DFT results

crystal  space group  theory  remark  result
MoNi3  Pmmn  EAM (force field)  doubtful: it relaxed to a cell whose proportions differ from the given one's by over 8%  unit cell volume (Z = 2) 95.69 Å³
α-LiH2N  -  DFT (PBEsol)  -  unit cell volume (32 atoms) 244.8 Å³; volume per atom 7.650 Å³